Ga2Sc2AlN5 (R3m)
functional: r2SCAN
electron effective mass m*: 0.41 m_0

beta-Ag2CdI4 (I-42m, No. 121)
functional: r2SCAN+rVV10
electron effective mass m*: 0.28 m_0

Y4SiO8 (C2/m, No. 12), at p = 1.5 GPa
functional: mBJ
electron effective mass m*: 1.50 m_0

LuSeF (Pnma)
functional: r2SCAN
electron effective mass m*: 1.50 m_0

Ga2I3 (P21/c)
functional: r2SCAN+rVV10
electron effective mass m*: 2.50 m_0

C17H10N5O8Se4 (P-1, No. 2), constrained to the C17H10N5O8S4 lattice
functional: rMS-RPBEl
remark: doubtful
electron effective mass m*: 5.83 m_0

CdBe2Zn2Se5 (R3m, No. 160)
functional: TASK
electron effective mass m*: 0.20 m_0

La(OH)Br2 (P21/m, No. 11)
functional: r2SCAN+rVV10
electron effective mass m*: 1.50 m_0

Na4ZnAs2 (R-3m, No. 166)
functional: WC
electron effective mass m*: 0.15 m_0

Rb8Fe2O7 (P21/c)
functional: r2SCAN+U
electron effective mass m*: 0.51 m_0

C14H12BrClOS (P1)
functional: r2SCAN+rVV10
electron effective mass m*: 13.00 m_0

GeSiS2Se2 (C2, No. 5)
functional: r2SCAN
electron effective mass m*: 0.74 m_0

Sr12Al14O33 (I-4, No. 82)
functional: r2SCAN
electron effective mass m*: 0.53 m_0

NH4AlCl4 (I41/a, No. 88)
functional: r2SCAN+rVV10
electron effective mass m*: 0.44 m_0

CsSiH (P21/m, No. 11)
functional: PBEsol
electron effective mass m*: 0.32 m_0

V2WO8 (Cmm2, No. 35), +0.5% isotropic strain within the (001) plane
functional: PBEsol
electron effective mass m*: 0.75 m_0

BeGePAs (I212121, No. 24)
functional: HSE03
electron effective mass m*: 0.33 m_0

C10H24Cu2N4O8 (P-1)
functional: r2SCAN+D3(BJ)
remark: not the ground state; doubtful: two programs disagree under rVV10
electron effective mass m*: 5.31 m_0

MgCdZn3O5 (Imm2, No. 44)
functional: HLE17
electron effective mass m*: 0.32 m_0

NaPbGaF6 (P312, No. 149)
functional: r2SCAN
electron effective mass m*: 0.70 m_0

K2BiOF5 (I4mm)
functional: LDA
electron effective mass m*: 0.79 m_0

p-chloranil (C6Cl4O2), at p = 4.5 GPa
functional: vdW-DF-C09
electron effective mass m*: 1.66 m_0

Na2MgHfTe4 (P2/m, No. 10)
functional: r2SCAN+rVV10
electron effective mass m*: 0.41 m_0

Ag4SBr2 (P21/m, No. 11)
functional: r2SCAN+rVV10
electron effective mass m*: 0.43 m_0